DFT results

formula & symmetry & case & measured & method & remark & result \\
\hline
WC-type TaN & - & Cu–vacancy pair moving on the Ta sublattice & - & r2SCAN & 1 of the search's elastic bands or relaxations gave no result, which could hide a lower path & migration energy barrier E$_{m}$ parallel to the (0 0 1) plane 2.82 eV; energy at the top of the highest solute-atom jump 1.03 eV; upper-bound migration barrier for 3D percolation 4.47 eV \\
La$_{2}$Au$_{3}$Ga$_{4}$Ge & P$\bar{4}$m2 & - & - & r2SCAN & - & C$_{abs}$/V of a small sphere in water (400–700 nm) 15 μm²/μm³; C$_{abs}$/V of a small sphere in water (700–1350 nm) 5.4 μm²/μm³ \\
Ca$_{5}$Ta$_{4}$O$_{15}$ & P$\bar{3}$c1 & - & - & r2SCAN & - & maximum phonon frequency 881 cm^-1; average phonon frequency ⟨ω⟩ 345 cm^-1; Debye temperature from the mean lattice vibrational frequency 662 K; largest phonon band gap 24 cm^-1; E$_{ZPE}$ 64.2 meV atom⁻¹; constant-volume specific heat capacity at 298 K 0.400 J/(g K) \\
U$_{3}$O$_{8}$ & Ama2 & - & U3O8 (orthorhombic, Amm2): density = 8.3 g/cm³ (293 K) & r²SCAN+U & - & convex hull distance ΔE$_{hull}$ 0.0 meV atom⁻¹; crystallographic density D$_{x}$ 8.32 g/cc \\
Ta$_{5}$Rh & C2/m & - & - & r2SCAN & - & DOS(E$_{F}$) (with SOC) 0.56 per eV per atom; cohesive energy with SOC 7.39 eV atom⁻¹ \\
WGe$_{2}$ & Pnma & - & - & HSE06+SOC & - & intrinsic Seebeck coefficient along the c axis at 600 K -12 uV/K; intrinsic Seebeck coefficient along the c axis at 900 K -24 uV/K \\
SrCrIn5 & P4/mmm & - & - & r2SCAN & - & magnetisation μ$_{0M}$ 0.23 T; spin polarization at E$_{F}$ -1 % \\
thortveitite-type In$_{2}$Ge$_{2}$O$_{7}$ & C2/m & - & - & r²SCAN+rVV10 & - & ΔH$_{f}$ -1.89 eV atom⁻¹ \\
Ge$_{7}$Si$_{25}$ & P1 & N at the Ge position, 1a site (0.87, 0.37, 0.75), most favorable growth conditions for the defect & - & r²SCAN with HSE06 band edges & further charges may be stable & formation energy (E$_{F}$ = E$_{g}$/2) 3.88 eV \\
CaHfNbIr$_{2}$ & I$\bar{4}$m2 & - & - & PET-OMat-S (machine-learned potential) & - & lowest Γ-point phonon frequency excluding acoustic modes (imaginary reported as negative) 109.2 cm^-1 \\
Ba$_{3}$Be$_{2}$As$_{4}$ & C2/m & - & - & r2SCAN & - & lowest Γ-point phonon frequency excluding acoustic modes (imaginary reported as negative) 61.26 cm^-1 \\
CuAu$_{2}$Zn & I$\bar{4}$m2 & - & - & r2SCAN & - & average interband ε₂ between 800 and 2500 nm 26 \\
Mn$_{2}$Ru$_{4}$Al$_{3}$In$_{3}$ & I4/mmm & constrained to the Mn$_{2}$Fe$_{4}$Al$_{3}$In$_{3}$ lattice & - & HISS & - & calculated electronic band gap 0.00 eV \\
SiF$_{4}$ & C2/c & (001) in-plane biaxial strain of +2% & - & HSE06+BSE & - & binding energy E$_{bind}$ of the lowest momentum-direct exciton 3.357 eV; photon energy of the first optically allowed exciton resonance 7.996 eV; n$_{BSE}$(589 nm) 1.351 \\
BaAg$_{2}$AsTe$_{4}$ & I222 & - & - & r²SCAN+rVV10 & - & principal component of the electric field gradient at the silver site -11.2 ×10²¹ V/m²; asymmetry parameter of the electric field gradient at Ag 0.32; principal component of the electric field gradient at the barium site -2.61 ×10²¹ V/m²; asymmetry parameter of the electric field gradient at Ba 0.18; magnitude of the Ba quadrupole coupling constant 14.9 MHz; highest-frequency Ba NQR line 7.49 MHz \\
(NS$_{2}$)$_{7}$(NTeS)(AsF$_{6}$)$_{8}$ & Cm & gap: HSE06 & - & the Bethe-Salpeter equation (on r²SCAN's bands) & - & BSE-calculated electron–hole binding energy of the lowest-lying spin-singlet exciton 2.154 eV; total oscillator strength per unit volume of the lowest-energy bright exciton 0.42 per nm³; polarization-maximized oscillator strength of the lowest bright excitonic transition 1.3 per nm³; energy of the lowest singlet exciton relative to the lowest triplet 884.3 meV \\
HfZrO4 & Pc & Y on Hf's site next to Y on Hf's site, an ordered alloy & - & PBE0 & - & binding energy E$_{b}$ (isolated defects minus complex) for (Y$_{Hf}$-Y$_{Hf}$) (q = 0) from Y$_{Hf}$ (q = 0) + Y$_{Hf}$ (q = 0) 0.19 eV; binding energy E$_{b}$ (isolated defects minus complex) for (Y$_{Hf}$-Y$_{Hf}$) (q = -2) from Y$_{Hf}$ (q = -1) + Y$_{Hf}$ (q = -1) -0.18 eV \\
CaZnIn & P63/mmc & - & - & r2SCAN & - & B$_{0}$ 46 GPa \\
Ca$_{2}$NiCu & Amm2 & - & - & HSE06 & without LO-TO splitting & maximum zone-center phonon frequency (no LO-TO splitting) 208 cm^-1 \\
MnV$_{2}$O$_{6}$ & C2/c & temp. 600 K & - & r²SCAN+U & - & cubic anharmonicity of the forces at classical thermal amplitudes as a percentage of the harmonic term 23; percent 4-phonon contribution to τ⁻¹ of heat-carrying phonons 42; percentage contribution of tunneling to thermal conductivity 42 \\
zinc-blende BeS & - & S monovacancy & - & DD-RSH-CAM & - & (+2/+1) double donor level above the valence band 2.58 eV; (+2/+1) double donor level below the conduction band 2.12 eV; (+1/0) donor level above the valence band 2.77 eV; donor ionization energy (+1/0) 1.93 eV \\
GdNbO4 & C2/c & - & - & PBEsol+SOC & - & magnetic moment 1.16 Bohr magnetons per atom \\
BaNp$_{2}$F$_{8}$ & C2/m & - & - & r2SCAN & - & V/N 15.7 A^3/atom \\
Ca2RuPt3Si4 & P-4m2 & - & - & r2SCAN & - & spectral extent of optical hyperbolicity 0.00 eV; average interband ε₂ between 800 and 2500 nm 33 \\